Calculated properties

compound	space group	functional	result
MgV₂Se₄	C2/m, No. 12	PET-OMat-S (machine-learned potential)	unit cell volume 273.7 Å³; number of formula units Z 2
Sn₄Zn₂Se₅Te	P3m1, No. 156	PET-OMat-S (machine-learned potential)	unit cell volume 405.3 Å³; number of formula units Z 1
ordered MgCuAs₀.₅P₀.₅	P2₁/m, No. 11	r2SCAN meta-GGA	unit cell volume (12 atoms) 185.2 Å³
TaNbC₂	P4/mmm, No. 123	DFT (PBEsol)	unit cell volume 43.86 Å³; number of formula units Z 1
Fe₄IrNiSi₂	P-4m2, No. 115	r2SCAN meta-GGA	cell volume 93.50 Å³; number of atoms in the cell 8
ZrPt₂Zn	Fm-3m, No. 225	r2SCAN meta-GGA	unit cell volume (Z = 4) 265.0 Å³
MnFe₂Co	Imma, No. 74	DFT (PBEsol)	unit cell volume 176.0 Å³; number of atoms in the cell 16
HgIn₂PbI₃Cl	Cm, No. 8	DFT (PBEsol)	cell volume (Z = 2) 532.9 Å³
ZnPSe₂S	P-1, No. 2	HSE06 hybrid DFT	cell volume 263.2 Å³; number of formula units Z 2
HfSn3S8	R-3m	DFT (PBE)	unit-cell volume (hexagonal axes, 36 atoms) 873.5 Å³
NdFeO3	Pnma	DFT-LDA	cell volume V 211.0 Å³; number of atoms in the cell 20
RhIr₅	Cmmm, No. 65	r2SCAN meta-GGA	unit cell volume (Z = 2) 169.4 Å³